Q: What does r²SCAN give for Sc3As2Se (P63/mmc) (-3% uniaxial strain along [0001])?
A: The density of states within about 0.4 eV of the Fermi level is 0.300 states/eV per atom, the energy relative to the unstrained cell is 7.944 meV/atom and the uniaxial stress, positive in tension is -4.032 GPa.

Task: estimate the r2SCAN+rVV10 result for CsBi2CuS4 (Cmc21, No. 36).
Answer: vibrational free energy (50 K) 24 meV/atom, vibrational free energy (100 K) 18 meV/atom, vibrational free energy (200 K) -9 meV/atom, vibrational free energy (298 K) -46 meV/atom, vibrational free energy (600 K) -203 meV/atom and vibrational free energy (1000 K) -472 meV/atom

Q: What does r2SCAN+U give for CrNbO4 (Pbcn)?
A: The elastic constant (C11) is 337 GPa, the elastic constant (C12) is 182 GPa, the elastic constant (C13) is 191 GPa, the elastic constant (C22) is 392 GPa, the elastic constant (C23) is 166 GPa and the elastic constant (C33) is 373 GPa.

Task: estimate the LDA result for ZrPtS3Te (P3m1, No. 156).
Answer: formation energy -1.0 eV per atom

Task: estimate the r²SCAN result for YGe2 (Cmmm, No. 65).
Answer: rms displacement along one axis at 0 K (Y) 0.041 Å and rms displacement along one axis at 0 K (Ge) 0.046 Å

Q: What does r²SCAN give for trisilver arsenide (Ag3As) (I4/mmm, No. 139)?
A: The volume is 18 Å³ per atom.

Task: estimate the r²SCAN result for ScMg2Au2 (Pmmn, No. 59).
Answer: colour CIELAB (L*) 81, colour CIELAB (a*) 0.00, colour CIELAB (b*) 6 and colour CIELAB (C*) 6

Task: estimate the r²SCAN result for La3Pd6Ag2 (Im-3m, No. 229).
Answer: electrons per atom (filled shells, La 5d) 2.1, band centre from the Fermi level (filled shells, La 5d) -2.46 eV, electrons per atom (filled shells, La 4f) 0.2, band centre from the Fermi level (filled shells, La 4f) -2.65 eV, electrons per atom (filled shells, Pd 4d) 9.3 and band centre from the Fermi level (filled shells, Pd 4d) -2.92 eV

Task: estimate the r²SCAN result for MgPd2P (Pnma).
Answer: mean interband ε2 from 800 to 2500 nm 27

Task: estimate the r2SCAN+rVV10 result for Cs3Pb2CdBr9 (P-3m1).
Answer: band centre from the valence band top (filled shells, Cd 4d) -7.71 eV, electrons per atom (filled shells, Br 4p) 5.6 and band centre from the valence band top (filled shells, Br 4p) -1.79 eV

Q: What does r2SCAN+rVV10 give for LiBaSb (P63/mmc, No. 194) (elements: metals)?
A: The energy of the cheapest swap of two unlike atoms is 2.68 eV.

Task: estimate the r²SCAN result for Mg6Pt2Au (Immm, No. 71).
Answer: resistivity times mean free path along worst axis 14.3 ×10⁻¹⁶ Ω m²